{"formula": "Sn2CoTaO6", "sg": "Fm-3m, no. 225", "xc": "MACE-MPA-0 (machine-learned potential)", "unit-cell volume (Z = 4) [Å³]": 508.9}